{"formula": "FeNbTe3", "sg": "P21/m", "case": "start: HSE06", "xc": "G₀W₀@HSE06", "CBM exchange splitting (G0W0, HSE06 starting point) [eV]": 0.00, "VBM spin splitting (G0W0, HSE06 starting point) [eV]": 0.00}